{"formula": "Nb1 O6 Pb2 Ti1", "sg": "#123", "xc": "DFT-PBE", "unit cell volume [Å³]": 130.9, "number of atoms in the cell": 10}
{"formula": "Al3 As2 Ga1 P2", "sg": "#35", "xc": "DFT-PBEsol", "unit-cell volume [Å³]": 344.8, "number of atoms in the cell": 16, "volume per atom [Å³]": 21.55}